Task: estimate the DFT (r2SCAN) result for the Ti₃AlC₂/InGaP₂(001) interface.
Answer: interface energy -1.10 J/m²

Q: What does DFT (r2SCAN) give for Pd2Ga on InP(001)?
A: The interface energy is 0.75 J/m².

Task: estimate the DFT (r2SCAN) result for the TiOs/Ga₂AsSb(001) interface.
Answer: interface energy 1.04 J/m²

Task: estimate the DFT (r2SCAN) result for the CoGa/ZnO(0001̄) interface.
Answer: interface energy 1.25 J/m²

Q: What does DFT (r2SCAN) give for the PtGa₂/O-terminated diamond(100) interface?
A: The interface energy is -1.78 J/m².

Task: estimate the DFT (r2SCAN) result for the Ni₄B₃/GaAs(100) interface.
Answer: interface energy 1.36 J/m²

Task: estimate the DFT (r2SCAN) result for the Co₂Si/GaAs(100) interface.
Answer: interface energy 1.66 J/m²

Task: estimate the DFT (r2SCAN) result for the Mg/AlGaN₂(0001) interface.
Answer: interface energy -0.06 J/m²

Q: What does DFT (r2SCAN) give for the NbB₂/InGaAs₂(001) interface?
A: The interface energy is 1.36 J/m².

Q: What does DFT (r2SCAN) give for the Zr₂Co/3C-SiC(100) interface?
A: The interface energy is 1.03 J/m².

Task: estimate the DFT (r2SCAN) result for RhSi on Si(111), with segregated P.
Answer: interface energy 0.85 J/m²

Q: What does DFT (r2SCAN) give for the TiAl/Ga₂AsP(001) interface?
A: The interface energy is 0.445 J/m².

Q: What does DFT (r2SCAN) give for the Cr/ZnO(101̄0) interface?
A: The interface energy is 1.38 J/m².

Task: estimate the DFT (r2SCAN) result for the Pd₂B/GaN(101̄0) interface.
Answer: interface energy 1.03 J/m²

Q: What does DFT (r2SCAN) give for TiSi2 on Ge(111)?
A: The interface energy is 1.51 J/m².

Task: estimate the DFT (r2SCAN) result for the TiSe/GaN(0001) interface.
Answer: interface energy 0.24 J/m²